Calculated properties

Formula; Symmetry; System; Functional; Remark; Result
triclinic CsC4O3N2H4I; P-1; -; HSE; -; "theoretical minimum vertical gap between the valence and conduction bands 3.87 eV; bandgap calculated with spin–orbit coupling (SOC) 3.61 eV; theoretical smallest direct gap including spin–orbit coupling (SOC) 3.61 eV"
rhombohedral LaAuSnS; R-3m; -; HSE; -; theoretical E_gap 0.0 eV
cubic VRuIrZn; F-43m; 99Ru Mössbauer parameters; r²SCAN; -; "chemical isomer shift of Ru relative to ruthenium metal -0.32 mm/s; signed quadrupole coupling constant (QCC) of Ru 0.00 mm/s"
tetragonal TbSF; P4/nmm; -; SevenNet-0 (machine-learned potential); -; formation energy from the elements -3.0 eV per atom
hexagonal CoNiCu2; P-6m2; -; rVV10; -; "electronic density of states near the Fermi level (within about 0.4 eV) 1.026 states/eV per atom; spin polarization P close to the Fermi level -34.31 %; maximum site-projected spin moment 1.589 Bohr magnetons"
SrRhIn2Al2; Pmma; -; r²SCAN; -; ρ × λ (worst axis) 44.2 ×10⁻¹⁶ Ω m²
trigonal Rh3Ir2O7; P3; -; r²SCAN; the magnetic order is undecided; magnetization M 0.1 Bohr magnetons per atom
InP; -; Be–C complex (Be_In–C_P); HSE; -; "total spin moment for q = -1 1 Bohr magnetons; total spin moment for q = -2 0 Bohr magnetons"